## Rb2O2H2SeCl4 (space group Cmc21)
HSE06 hybrid DFT results
calculated electronic band gap: 3.78 eV

## rhombohedral Sn3Ag3Se8 (space group R-3m, no. 166)
r2SCAN+rVV10 results
worst-axis ρ_0λ: 62.5 ×10⁻¹⁶ Ω m²
spin polarization P of the electric current: -21 %

## tetragonal Mn2CrTi (space group P4/mmm, no. 123)
r2SCAN meta-GGA results
logarithmic volume derivative of the magnetic moment: 1.12
bulk modulus −V(∂P/∂V): 79.0 GPa

## tetragonal InTe (space group I4/mcm)
DFT-LDA results
ΔH_f: -0.24 eV per atom
expt.: formation enthalpy = -17.2 kcal/mol, or -0.373 eV/atom (298 K)

## Zr2Fe3Sn (space group P63/mmc)
r2SCAN + spin-orbit coupling results
Sn orbital moment for magnetization along the c axis: 0.003 Bohr magnetons
orbital moment of Sn for a-axis magnetisation: 0.003 Bohr magnetons

## rhombohedral GeP2Se6 (space group R3, no. 146)
r2SCAN+rVV10 results
shear modulus: 16 GPa
Young modulus: 39 GPa

## CsCl-type BeCo
r2SCAN meta-GGA results
PDOS(E_F) of cobalt 3d orbitals per eV per atom of Co: 1.53

## tetragonal MnCa2O3 (space group I4/mmm, no. 139)
r2SCAN + spin-orbit coupling results
magneto-crystalline anisotropy energy density K_MCA: 0.11 MJ/m³
magnetocrystalline anisotropy (MCA): 0.054 meV per magnetic atom